[r2SCAN] a-Ta51Ti49 (remark: a learned potential made the glass; some cells are partly ordered): vibrational entropy at 300 K = 4.43 k_B per atom, zero-point vibrational energy = 28.2 meV per atom